r2SCAN meta-GGA gives orthorhombic ScCoGa$_{4}$ in Cmcm an E$_{hull}$ of 56 meV/atom, an E$_{coh}$ per atom of 3.76 eV/atom, a density of states at the Fermi energy of 0.33 per eV per atom, a bare electronic specific heat coefficient γ of 4.62 mJ/(mol K²) and a theoretical density of 6.76 g/cm³.

r2SCAN meta-GGA gives trigonal CoNi$_{2}$ in P$\bar{3}$m1 an E$_{hull}$ of 19 meV/atom, an E$_{coh}$ per atom of 4.68 eV/atom, a density of states at the Fermi energy of 0.98 per eV per atom, a bare electronic specific heat coefficient γ of 6.93 mJ/(mol K²) and a theoretical density of 9.23 g/cm³.

r2SCAN meta-GGA predicts that orthorhombic CaY$_{3}$Se$_{4}$ in Cmmm has an E$_{hull}$ of 14 meV/atom, an E$_{coh}$ per atom of 5.14 eV/atom, a density of states at the Fermi energy of 0.43 per eV per atom, a bare electronic specific heat coefficient γ of 8.08 mJ/(mol K²) and a theoretical density of 5.33 g/cm³.

r2SCAN meta-GGA gives hexagonal LaCuP in P$\bar{6}$m2 an E$_{hull}$ of 101 meV/atom, an E$_{coh}$ per atom of 4.85 eV/atom, a density of states at the Fermi energy of 0.66 per eV per atom, a bare electronic specific heat coefficient γ of 4.65 mJ/(mol K²) and a theoretical density of 6.43 g/cm³.

r2SCAN+rVV10 gives orthorhombic Ba$_{3}$Ag$_{4}$As$_{4}$ in Immm an E$_{hull}$ of 33 meV/atom, an E$_{coh}$ per atom of 3.63 eV/atom, a density of states at the Fermi energy of 0.12 per eV per atom, a bare electronic specific heat coefficient γ of 3.1 mJ/(mol K²) and a theoretical density of 7.07 g/cm³.

r2SCAN meta-GGA predicts that orthorhombic Y$_{2}$Zn$_{2}$Al$_{3}$ in Cmcm has an E$_{hull}$ of 51 meV/atom, an E$_{coh}$ per atom of 3.60 eV/atom, a density of states at the Fermi energy of 0.32 per eV per atom, a bare electronic specific heat coefficient γ of 5.32 mJ/(mol K²) and a theoretical density of 4.56 g/cm³.

r2SCAN meta-GGA predicts that cubic MgIr$_{2}$Al in Fm$\bar{3}$m has an E$_{hull}$ of 6 meV/atom, an E$_{coh}$ per atom of 5.65 eV/atom, a density of states at the Fermi energy of 0.23 per eV per atom, a bare electronic specific heat coefficient γ of 2.20 mJ/(mol K²), a theoretical density of 13.02 g/cm³ and a DFT+SOC formation energy of -0.735 eV/atom.

r2SCAN meta-GGA predicts that monoclinic Cu$_{10}$Zn in C2/m has an E$_{hull}$ of 2 meV/atom, an E$_{coh}$ per atom of 3.70 eV/atom, a density of states at the Fermi energy of 0.28 per eV per atom, a bare electronic specific heat coefficient γ of 7.4 mJ/(mol K²) and a theoretical density of 9.11 g/cm³.

r2SCAN meta-GGA gives rhombohedral Ca$_{3}$Pd$_{8}$Ga in R3m an E$_{hull}$ of 99 meV/atom, an E$_{coh}$ per atom of 4.09 eV/atom, a density of states at the Fermi energy of 0.40 per eV per atom, a bare electronic specific heat coefficient γ of 11.4 mJ/(mol K²) and a theoretical density of 7.84 g/cm³.

r2SCAN meta-GGA gives trigonal Lu$_{2}$CoGa$_{3}$ in P$\bar{3}$m1 an E$_{hull}$ of 15 meV/atom, an E$_{coh}$ per atom of 4.23 eV/atom, a density of states at the Fermi energy of 0.28 per eV per atom, a bare electronic specific heat coefficient γ of 3.96 mJ/(mol K²) and a theoretical density of 9.51 g/cm³.

r2SCAN meta-GGA predicts that tetragonal Y$_{5}$As$_{4}$S in I4/m has an E$_{hull}$ of 0.0 meV/atom, an E$_{coh}$ per atom of 5.45 eV/atom, a density of states at the Fermi energy of 0.19 per eV per atom, a bare electronic specific heat coefficient γ of 4.4 mJ/(mol K²) and a theoretical density of 5.37 g/cm³.

r2SCAN meta-GGA predicts that trigonal Sr$_{3}$Mg$_{2}$In in P$\bar{3}$m1 has an E$_{hull}$ of 46 meV/atom, an E$_{coh}$ per atom of 2.10 eV/atom, a density of states at the Fermi energy of 0.65 per eV per atom, a bare electronic specific heat coefficient γ of 9.24 mJ/(mol K²) and a theoretical density of 3.35 g/cm³.

r2SCAN meta-GGA gives Y3GeC in Cmcm an E$_{hull}$ of 12 meV/atom, an E$_{coh}$ per atom of 5.47 eV/atom, a density of states at the Fermi energy of 0.38 per eV per atom, a bare electronic specific heat coefficient γ of 4.45 mJ/(mol K²) and a theoretical density of 5.26 g/cm³.

r2SCAN meta-GGA gives rhombohedral ScZrSeS in R3m an E$_{hull}$ of 111 meV/atom, an E$_{coh}$ per atom of 5.55 eV/atom, a density of states at the Fermi energy of 0.79 per eV per atom, a bare electronic specific heat coefficient γ of 7.44 mJ/(mol K²) and a theoretical density of 5.42 g/cm³.

r2SCAN meta-GGA predicts that cubic ordered Ti$_{3}$In$_{0.5}$Ga$_{0.5}$ in Pm$\bar{3}$ has an E$_{hull}$ of 28 meV/atom, an E$_{coh}$ per atom of 4.41 eV/atom, a density of states at the Fermi energy of 1.07 per eV per atom, a bare electronic specific heat coefficient γ of 10.12 mJ/(mol K²) and a theoretical density of 5.71 g/cm³.

r2SCAN+rVV10 gives orthorhombic ordered Ba$_{1.5}$Sr$_{0.5}$Sb in Immm an E$_{hull}$ of 31 meV/atom, an E$_{coh}$ per atom of 3.46 eV/atom, a density of states at the Fermi energy of 0.52 per eV per atom, a bare electronic specific heat coefficient γ of 3.69 mJ/(mol K²), a theoretical density of 4.93 g/cm³ and a DFT+SOC formation energy of -1.093 eV/atom.

r2SCAN+rVV10 gives monoclinic SnNb$_{2}$Te$_{4}$ in P2$_{1}$/c an E$_{hull}$ of 0.0 meV/atom, an E$_{coh}$ per atom of 4.38 eV/atom, a density of states at the Fermi energy of 0.03 per eV per atom, a bare electronic specific heat coefficient γ of 0.49 mJ/(mol K²), a theoretical density of 6.89 g/cm³ and a DFT+SOC formation energy of -0.511 eV/atom.

r2SCAN+rVV10 predicts that Cr3TiTe8 in R-3m has an E$_{hull}$ of 32 meV/atom, an E$_{coh}$ per atom of 3.48 eV/atom, a density of states at the Fermi energy of 0.37 per eV per atom, a bare electronic specific heat coefficient γ of 10.4 mJ/(mol K²), a theoretical density of 6.28 g/cm³ and a DFT+SOC formation energy of -0.465 eV/atom.

r2SCAN meta-GGA predicts that orthorhombic Ca$_{6}$CuIn$_{5}$ in Cmmm has an E$_{hull}$ of 47 meV/atom, an E$_{coh}$ per atom of 2.83 eV/atom, a density of states at the Fermi energy of 0.53 per eV per atom, a bare electronic specific heat coefficient γ of 14.9 mJ/(mol K²) and a theoretical density of 4.44 g/cm³.

r2SCAN meta-GGA gives orthorhombic La$_{2}$PdSi$_{3}$ in Fmmm an E$_{hull}$ of 0.0 meV/atom, an E$_{coh}$ per atom of 5.31 eV/atom, a density of states at the Fermi energy of 0.63 per eV per atom, a bare electronic specific heat coefficient γ of 9.00 mJ/(mol K²) and a theoretical density of 5.88 g/cm³.

r2SCAN meta-GGA gives orthorhombic Zr$_{3}$Co$_{2}$Ge$_{3}$ in Cmcm an E$_{hull}$ of 26 meV/atom, an E$_{coh}$ per atom of 5.47 eV/atom, a density of states at the Fermi energy of 0.58 per eV per atom, a bare electronic specific heat coefficient γ of 10.88 mJ/(mol K²) and a theoretical density of 7.71 g/cm³.

r2SCAN meta-GGA gives orthorhombic Y$_{7}$Co$_{2}$Te$_{2}$ in Imm2 an E$_{hull}$ of 14 meV/atom, an E$_{coh}$ per atom of 4.52 eV/atom, a density of states at the Fermi energy of 0.49 per eV per atom, a bare electronic specific heat coefficient γ of 12.6 mJ/(mol K²), a theoretical density of 5.60 g/cm³ and a DFT+SOC formation energy of -0.621 eV/atom.

r2SCAN meta-GGA gives tetragonal Y$_{2}$MnPdC in P4/mmm an E$_{hull}$ of 24 meV/atom, an E$_{coh}$ per atom of 5.19 eV/atom, a density of states at the Fermi energy of 0.50 per eV per atom, a bare electronic specific heat coefficient γ of 5.95 mJ/(mol K²) and a theoretical density of 6.23 g/cm³.

r2SCAN meta-GGA predicts that InCrSeF2 in P4/mmm has an E$_{hull}$ of 157 meV/atom, an E$_{coh}$ per atom of 3.81 eV/atom, a density of states at the Fermi energy of 0.29 per eV per atom, a bare electronic specific heat coefficient γ of 3.45 mJ/(mol K²) and a theoretical density of 5.32 g/cm³.

r2SCAN meta-GGA gives orthorhombic La$_{2}$Pd$_{2}$Ga in Immm an E$_{hull}$ of 25 meV/atom, an E$_{coh}$ per atom of 4.63 eV/atom, a density of states at the Fermi energy of 0.67 per eV per atom, a bare electronic specific heat coefficient γ of 7.85 mJ/(mol K²) and a theoretical density of 8.11 g/cm³.

r2SCAN+rVV10 gives orthorhombic LaY$_{2}$Se$_{4}$ in Cmcm an E$_{hull}$ of 1 meV/atom, an E$_{coh}$ per atom of 5.63 eV/atom, a density of states at the Fermi energy of 0.29 per eV per atom, a bare electronic specific heat coefficient γ of 4.76 mJ/(mol K²) and a theoretical density of 5.59 g/cm³.

r2SCAN meta-GGA predicts that Hf5NbMn6 in Immm has an E$_{hull}$ of 123 meV/atom, an E$_{coh}$ per atom of 4.82 eV/atom, a density of states at the Fermi energy of 0.85 per eV per atom, a bare electronic specific heat coefficient γ of 23.9 mJ/(mol K²), a theoretical density of 10.26 g/cm³ and a DFT+SOC formation energy of -0.027 eV/atom.

r2SCAN meta-GGA gives Y3Ru2Ga9 in Immm an E$_{hull}$ of 13 meV/atom, an E$_{coh}$ per atom of 4.25 eV/atom, a density of states at the Fermi energy of 0.31 per eV per atom, a bare electronic specific heat coefficient γ of 10.2 mJ/(mol K²) and a theoretical density of 7.39 g/cm³.

r2SCAN meta-GGA gives rhombohedral Li$_{2}$PaPt$_{2}$ in R$\bar{3}$m an E$_{hull}$ of 0.0 meV/atom, an E$_{coh}$ per atom of 4.96 eV/atom, a density of states at the Fermi energy of 0.66 per eV per atom, a bare electronic specific heat coefficient γ of 7.80 mJ/(mol K²), a theoretical density of 12.24 g/cm³ and a DFT+SOC formation energy of -0.786 eV/atom.

r2SCAN meta-GGA predicts that hexagonal SrAl$_{2}$Si$_{2}$ in P6$_{3}$/mmc has an E$_{hull}$ of 22 meV/atom, an E$_{coh}$ per atom of 4.00 eV/atom, a density of states at the Fermi energy of 0.11 per eV per atom, a bare electronic specific heat coefficient γ of 1.30 mJ/(mol K²) and a theoretical density of 2.90 g/cm³.

r2SCAN meta-GGA predicts that hexagonal HfZnGa in P$\bar{6}$m2 has an E$_{hull}$ of 22 meV/atom, an E$_{coh}$ per atom of 3.99 eV/atom, a density of states at the Fermi energy of 0.33 per eV per atom, a bare electronic specific heat coefficient γ of 2.31 mJ/(mol K²), a theoretical density of 10.48 g/cm³ and a DFT+SOC formation energy of -0.435 eV/atom.

r2SCAN meta-GGA predicts that orthorhombic Mg$_{5}$Zn$_{2}$In$_{4}$ in Pbam has an E$_{hull}$ of 45 meV/atom, an E$_{coh}$ per atom of 2.02 eV/atom, a density of states at the Fermi energy of 0.36 per eV per atom, a bare electronic specific heat coefficient γ of 9.2 mJ/(mol K²) and a theoretical density of 5.09 g/cm³.